First-principles data

tetragonal Fe2Rh3Cu [P4/mmm]
functional: r2SCAN
absorptive part of the interband relative permittivity at 3 eV: 20
absorptive part of the interband relative permittivity at 5 eV: 6.2

YOsB2 [Pnma]
functional: r2SCAN
absorptive part of the interband relative permittivity at 3 eV: 12
absorptive part of the interband relative permittivity at 5 eV: 9.7

orthorhombic LaCuSi3 [Cmmm]
functional: r2SCAN
absorptive part of the interband relative permittivity at 0.5 eV: 77
absorptive part of the interband relative permittivity at 0.75 eV: 50
absorptive part of the interband relative permittivity at 1 eV: 33
absorptive part of the interband relative permittivity at 1.25 eV: 25
absorptive part of the interband relative permittivity at 1.5 eV: 24
absorptive part of the interband relative permittivity at 2 eV: 18

orthorhombic ScNi4Ga2 [Fmmm]
functional: r2SCAN
absorptive part of the interband relative permittivity at 0.5 eV: 115
absorptive part of the interband relative permittivity at 0.75 eV: 68
absorptive part of the interband relative permittivity at 1 eV: 35
absorptive part of the interband relative permittivity at 1.25 eV: 22
absorptive part of the interband relative permittivity at 1.5 eV: 16
absorptive part of the interband relative permittivity at 2 eV: 13

tetragonal Y2IrCu [P4/mmm]
functional: r2SCAN
absorptive part of the interband relative permittivity at 0.5 eV: 44
absorptive part of the interband relative permittivity at 0.75 eV: 32
absorptive part of the interband relative permittivity at 1 eV: 30
absorptive part of the interband relative permittivity at 1.25 eV: 17
absorptive part of the interband relative permittivity at 1.5 eV: 11
absorptive part of the interband relative permittivity at 2 eV: 12

La3Ag [P4/mmm]
functional: r2SCAN
absorptive part of the interband relative permittivity at 3 eV: 8.4
absorptive part of the interband relative permittivity at 5 eV: 3.9

Sc3Ag4Al2 [C2/m]
functional: r2SCAN
absorptive part of the interband relative permittivity at 3 eV: 7.8
absorptive part of the interband relative permittivity at 5 eV: 8.0

hexagonal Sc3RuRh2Ga3 [P-62m]
functional: r2SCAN
absorptive part of the interband relative permittivity at 0.5 eV: 67
absorptive part of the interband relative permittivity at 0.75 eV: 41
absorptive part of the interband relative permittivity at 1 eV: 31
absorptive part of the interband relative permittivity at 1.25 eV: 24
absorptive part of the interband relative permittivity at 1.5 eV: 18
absorptive part of the interband relative permittivity at 2 eV: 14

Ca2Cu4Ga3Ge [P-4m2]
functional: r2SCAN
absorptive part of the interband relative permittivity at 0.5 eV: 83
absorptive part of the interband relative permittivity at 0.75 eV: 69
absorptive part of the interband relative permittivity at 1 eV: 33
absorptive part of the interband relative permittivity at 1.25 eV: 27
absorptive part of the interband relative permittivity at 1.5 eV: 26
absorptive part of the interband relative permittivity at 2 eV: 13

orthorhombic Y6Ag5Zn [Cmmm]
functional: r2SCAN
absorptive part of the interband relative permittivity at 3 eV: 6.3
absorptive part of the interband relative permittivity at 5 eV: 4.5

La4RuCl5 [C2/m]
functional: r²SCAN+rVV10
absorptive part of the interband relative permittivity at 3 eV: 8.4
absorptive part of the interband relative permittivity at 5 eV: 4.2

Zn5Ga2Al2 [Imma]
functional: r2SCAN
absorptive part of the interband relative permittivity at 3 eV: 9.1
absorptive part of the interband relative permittivity at 5 eV: 1.7